Simulation summary

With BEEF-vdW, we obtain for cubic Co₃O₄ a ΔEf of -1.03 eV/atom. Experimentally, Co3O4 (Fd-3m) has a formation enthalpy of -891 kJ/mol.
With LDA, we obtain for Y₂PTe (space group R3̄m) a ΔEf of -1.71 eV/atom.
With r²SCAN, we obtain for Sn₃Pb₃SSe₅ (space group P3m1) a ΔEf of -0.54 eV/atom.
Calculations on Ni₂RaF₆ (space group P3̄1m) with r2SCAN+U yield a ΔEf of -2.90 eV/atom.
With r2SCAN+rVV10, we obtain for NpLi₄O₅ (space group I4/m) a ΔEf of -2.65 eV/atom.
With r²SCAN, we obtain for YCrO4F (space group C2/m) a ΔEf of -2.87 eV/atom.
With HSE06, we obtain for VW₂C₃ (space group Cm) a ΔEf of -0.17 eV/atom.
Calculations on AgSb₂F₁₂ (space group P1̄) with r²SCAN (remark: doubtful: it includes the strain energy of another functional's geometry) yield a ΔEf of -2.21 eV/atom.
With PET-OMat-S (machine-learned potential), we obtain for Pt3Ni7 (space group Amm2) a ΔEf of -0.06 eV/atom. In the lab, Pt0.3Ni0.7 (alloy, Fm-3m) shows a formation enthalpy of -7.811 kJ/mol, or -0.08096 eV/atom (298 K, solid solution, from solid Pt and Ni).
With r²SCAN, we obtain for RuGdSr₂O₆ (space group C2/m) a ΔEf of -2.68 eV/atom.
With r²SCAN, we obtain for Lu₇Y₈CoO₃₂ (space group Cm) a ΔEf of -3.04 eV/atom.
With LDA, we obtain for ordered Rb₀.₅Na₀.₅LiS (space group P4mm) a ΔEf of -1.43 eV/atom.
Calculations on ordered In₀.₂₅Ga₀.₇₅N (space group Pm) with GGA-PBEsol yield a ΔEf of -0.40 eV/atom.
Calculations on ordered SnPbS₀.₅SeTe₀.₅ (space group Pmm2) with PET-OMat-S (machine-learned potential) yield a ΔEf of -0.43 eV/atom.
With GGA-PBEsol, we obtain for Cr3W6Ta2 (space group C2/m) a ΔEf of 0.06 eV/atom.
Calculations on Rh₉La₂Ca (space group R3̄m) with r²SCAN yield a ΔEf of -0.45 eV/atom.
With SCAN, we obtain for Ti₂W₃Ta₂ (space group R3̄m) a ΔEf of 0.00 eV/atom.
Calculations on zinc-blende GaSb (space group F-43m) with revPBE yield a ΔEf of -0.18 eV/atom. In experiments on it, the formation enthalpy is -9.9 kcal/mol (298 K).
Calculations on Rh₂NiSb₃ (space group Pnma) with r2SCAN+rVV10 yield a ΔEf of -0.43 eV/atom.
With LDA, we obtain for SnIrZr (space group P6̄2c) a ΔEf of -0.79 eV/atom.
Calculations on CaCd2SSe2 (space group Imm2) with LDA+SOC (remark: doubtful: it includes the strain energy of another functional's geometry) yield a ΔEf of -0.97 eV/atom.
With PET-OMat-S (machine-learned potential), we obtain for NiCo₂W (space group P4/mmm) a ΔEf of -0.02 eV/atom.
Calculations on Pd9Mg2Zn (space group P-3m1) with GGA-PBEsol yield a ΔEf of -0.40 eV/atom.
Calculations on a random solid solution of Cu₂Zn₀.₇₅Co₀.₂₅GeS₄ (space group I4̄2m) with r²SCAN yield a ΔEf of -0.54 eV/atom.
With vdW-DF-cx, we obtain for double perovskite AgTlCs₂Br₆ a ΔEf of -1.06 eV/atom.
Calculations on Au (space group P4₁32) with r²SCAN yield a ΔEf of 0.07 eV/atom.
With r²SCAN, we obtain for SnMg₄B₂ (space group R3̄m) a ΔEf of -0.06 eV/atom.
Calculations on In24WSi23O72 (space group C2) with r²SCAN yield a ΔEf of -2.33 eV/atom.
With r²SCAN, we obtain for Li4RuPdGa2 (space group P-4m2) a ΔEf of -0.39 eV/atom.
With SOGGA, we obtain for InZn₃Ba₆Ge₄ (space group C2) (remark: doubtful: it includes the strain energy of another functional's geometry) a ΔEf of -0.45 eV/atom.
With r²SCAN, we obtain for NpCd₂HgO₆ (space group R3) a ΔEf of -1.76 eV/atom.
Calculations on ordered Ta₀.₅Nb₁.₅Ni (space group Fmm2) with r²SCAN yield a ΔEf of -0.19 eV/atom.